Computed values

Q: What does r²SCAN give for LaFeSi (P4/nmm)?
A: The heat capacity at constant pressure at 300 K is 71.7 J/(mol K), the specific heat at 300 K is 0.322 J/(g K) and the electrons part of heat capacity is 1.5 J/(mol K).

Task: estimate the r²SCAN result for cubic Ge7Sn (P-43m).
Answer: heat capacity at constant pressure at 300 K 187.2 J/(mol K) and specific heat at 300 K 0.298 J/(g K)

Task: estimate the r²SCAN result for cubic Ni4ZnZr (F-43m).
Answer: heat capacity at constant pressure at 300 K 144.0 J/(mol K), specific heat at 300 K 0.368 J/(g K) and electrons part of heat capacity 2.4 J/(mol K)

Task: estimate the r²SCAN result for hexagonal TaZn2 (P63/mmc).
Answer: heat capacity at constant pressure at 300 K 72.9 J/(mol K), specific heat at 300 K 0.234 J/(g K) and electrons part of heat capacity 0.9 J/(mol K)

Q: What does r²SCAN give for tetragonal Ge3Nb5?
A: The heat capacity at constant pressure at 300 K is 191.2 J/(mol K), the specific heat at 300 K is 0.280 J/(g K) and the electrons part of heat capacity is 2.4 J/(mol K).

Q: What does r²SCAN give for PdP3 (Im-3)?
A: The heat capacity at constant pressure at 300 K is 88.4 J/(mol K), the specific heat at 300 K is 0.443 J/(g K) and the electrons part of heat capacity is 1.2 J/(mol K).

Q: What does r²SCAN give for ε-FeSi?
A: The heat capacity at constant pressure at 300 K is 43.6 J/(mol K), the specific heat at 300 K is 0.519 J/(g K) and the electrons part of heat capacity is 0.6 J/(mol K).
Experimentally, it has a heat capacity of 49.8 J/(mol K) (298 K).

Task: estimate the r²SCAN result for L21 Co2MnSi.
Answer: heat capacity at constant pressure at 300 K 89.2 J/(mol K), specific heat at 300 K 0.444 J/(g K) and electrons part of heat capacity 0.8 J/(mol K)

Q: What does r²SCAN give for Heusler Ni2ZrIn (Fm-3m)?
A: The heat capacity at constant pressure at 300 K is 100.0 J/(mol K), the specific heat at 300 K is 0.310 J/(g K) and the electrons part of heat capacity is 2.0 J/(mol K).

Task: estimate the r²SCAN result for hexagonal Sb3ZnZr5 (P63/mcm).
Answer: heat capacity at constant pressure at 300 K 219.6 J/(mol K), specific heat at 300 K 0.248 J/(g K) and electrons part of heat capacity 2.7 J/(mol K)

Task: estimate the r²SCAN result for Ni3Cu (Pm-3m).
Answer: heat capacity at constant pressure at 300 K 96.8 J/(mol K), specific heat at 300 K 0.404 J/(g K) and electrons part of heat capacity 2.8 J/(mol K)

Q: What does r²SCAN give for rhombohedral B6Co12Y (R-3m)?
A: The heat capacity at constant pressure at 300 K is 399 J/(mol K), the specific heat at 300 K is 0.464 J/(g K) and the electrons part of heat capacity is 10 J/(mol K).

Q: What does r²SCAN give for β-SV3?
A: The heat capacity at constant pressure at 300 K is 90.0 J/(mol K), the specific heat at 300 K is 0.487 J/(g K) and the electrons part of heat capacity is 2.0 J/(mol K).

Task: estimate the r²SCAN result for Mn5SiB2 (I4/mcm).
Answer: heat capacity at constant pressure at 300 K 164.8 J/(mol K), specific heat at 300 K 0.508 J/(g K) and electrons part of heat capacity 3.2 J/(mol K)

Q: What does r²SCAN give for trigonal OTi3 (P-31c)?
A: The heat capacity at constant pressure at 300 K is 86.0 J/(mol K), the specific heat at 300 K is 0.540 J/(g K) and the electrons part of heat capacity is 1.6 J/(mol K).

Q: What does r²SCAN give for α-PbO2 (Pbcn)?
A: The heat capacity at constant pressure at 300 K is 61.8 J/(mol K) and the specific heat at 300 K is 0.258 J/(g K).
When it is measured, the heat capacity is 14.87 cal/(mol K) (α (columbite)).